DFT results

Be2Ge2P3Sb (C2) | PET-OMat-S (machine-learned potential) | lowest optical phonon at the zone centre (negative if imaginary) 110.5 cm⁻¹
glassy O0.6364Zr0.1818Al0.1818, Hf_Zr defect | HSE06 (remark: this method failed its lab check; a learned potential made the glass; the carrier often lies away from the defect) | standard deviation over sites of the transition level above valence band (+1/0) 0.29 eV | standard deviation over sites of the transition level above valence band (0/-1) 0.15 eV
SrSnTa2O7 (I-4m2), n-type conduction | HSE06 + SOC | Seebeck coefficient at 600 K (doping 1e+18 per cm³) -547 μV/K | Seebeck coefficient at 600 K (doping 1e+19 per cm³) -350 μV/K | Seebeck coefficient at 600 K (doping 1e+20 per cm³) -164 μV/K | Seebeck coefficient at 600 K (doping 1e+21 per cm³) -36 μV/K
SnTaO3 (C2), C on O's site, site 4c at 0.14 0.03 0.33, in the growth that favours it most | r2SCAN with HSE06 band edges | formation energy with Fermi level at valence band top (charge +2) 3.69 eV | formation energy with Fermi level at valence band top (charge +1) 3.75 eV | formation energy with Fermi level at valence band top (charge 0) 3.81 eV
caesium uranate (Cs2UO4) (I4/mmm), +2.25% (001) biaxial strain, out-of-plane dimension fixed | PET-OMat-S+D3(BJ) (machine-learned potential) | energy relative to the unstrained cell 9.695 meV/atom | mean in-plane stress, positive in tension 3.135 GPa
zircon-type thulium(III) phosphate, 300 K | r2SCAN | lattice thermal conductivity 16 W/(m K) | isotopically pure lattice thermal conductivity 16 W/(m K) | lattice thermal conductivity in 100 nm grains 8.7 W/(m K) | lattice thermal diffusivity 6.8 mm²/s | isochoric heat capacity 2.38 MJ/(m³ K) | heat capacity weighted anharmonic linewidth percent of frequency 1.1
La2MgAlTe5 (Cmc21) | r2SCAN+rVV10 | states at Fermi level with spin-orbit coupling 0.25 per eV per atom
BaPdZn2 (Cmcm) | r2SCAN | interband ε2 (0.5 eV) 54 | interband ε2 (0.75 eV) 43 | interband ε2 (1 eV) 26 | interband ε2 (1.25 eV) 25 | interband ε2 (1.5 eV) 21 | interband ε2 (2 eV) 11
nickel(II) metavanadate (NiV2O6) (C2/m), (001) face | r2SCAN | surface ionization energy 6.74 eV
Ag2SnSeS2 (Cmc2_1), Al_Sn defect, defect formation energy minimized over growth conditions | r2SCAN+rVV10 with HSE06 band edges | formation energy with Fermi level at valence band top (charge +1) 1.48 eV | formation energy with Fermi level at valence band top (charge 0) 1.01 eV | formation energy with Fermi level at valence band top (charge -1) 1.09 eV
lead tetraborate (PbB4O7) (Pmn2_1), Pb_i defect | r2SCAN with HSE06 band edges (remark: further charges may be stable) | unpaired electrons (charge +4) 0.00 | unpaired electrons (charge +2) 0.00 | unpaired electrons (charge +1) 1 | unpaired electrons (charge 0) 0.00
HgZn2SeTe2 (Imm2) | PBEsol | transverse speed of sound in a polycrystal 1.792 km/s | elastic Debye temperature 196.8 K
HfZr3N2 (P-3m1) | r2SCAN | hydrostatic bulk modulus 164 GPa
Nb5Fe (Cmmm), in the V5Fe lattice | MACE-MPA-0 (machine-learned potential) | lowest optical phonon at the zone centre (negative if imaginary) 112.0 cm⁻¹
Y3MnO7 (C222_1) | r2SCAN | magnetic moment 0.00 μB per atom
TiTaSn (I4/mmm) | r2SCAN | mean Bader charge (Ti) 1.18 e | mean Bader charge (Ta) 0.11 e | mean Bader charge (Sn) -1.29 e
CsTl2ZrBr8 (P2/m) | r2SCAN+rVV10 | mean Bader charge (Cs) 0.87 e | mean Bader charge (Tl) 0.71 e | mean Bader charge (Zr) 2.27 e | mean Bader charge (Br) -0.57 e
MgIn9Ga2 (P4/mmm) | r2SCAN | nearest neighbours (In–Ga) 3.24 Å | nearest neighbours (In–In) 3.24 Å | nearest neighbours (Mg–In) 3.24 Å
Nb5W4Al (P4/mmm) | r2SCAN (remark: metallic, and in good metals electrons carry most of the heat) | bulk over shear modulus 2.76 | longitudinal sound speed 5.17 km/s | transverse sound speed 2.56 km/s | mean sound speed 2.87 km/s | Debye temperature 333 K | minimum lattice thermal conductivity 0.87 W/(m K)
La3YAu4Sn4 (C2/m) | r2SCAN | volume 26.2 Å³ per atom
glassy As0.39Te0.13Se0.48 | r2SCAN+rVV10 (remark: a learned potential made the glass) | mean Born charge (As) 1.59 e | mean Born charge (Se) -1.26 e | mean Born charge (Te) -0.17 e
CrSiO3 (Pmma), spins parallel | vdW-DF2 | largest spin moment on one atom 3.575 μB
Ni2In (Fd-3m) | PBEsol | bulk modulus 159 GPa
Zr3Pt2RhZn3 (P-62m) | r2SCAN | formation energy -0.82 eV per atom
Y3CuSnS7 (P6_3), (11-20) face, Y-terminated, with Y and 2 S beneath | r2SCAN | outer atoms move out from slab middle (Y) -0.66 Å
SnGeSi (P3m1) | PBEsol | lowest optical phonon at the zone centre (negative if imaginary) 32.71 cm⁻¹
WMoO5 (P2_1) | r2SCAN+rVV10 | volume 11.5 Å³ per atom
boron nitride (BN) (Fmm2) | r2SCAN+rVV10 | electron effective mass 0.45 electron masses
HfNbPd (P4/nmm) | mBEEF | volume 17.6 Å³ per atom
CaLa2SnO6 (R3) | PBEsol | static dielectric constant 20.9
YMn12C6 (R-3m) | r2SCAN | states at the Fermi level per eV per atom of its element (Y 4d) 0.29 | states at the Fermi level per eV per atom of its element (Mn 3d) 0.51 | states at the Fermi level per eV per atom of its element (C 2p) 0.084
Zn6InGa6 (Immm) | r2SCAN | reflectance (450 nm) 89 % | reflectance (550 nm) 88 % | reflectance (633 nm) 88 % | reflectance (650 nm) 88 %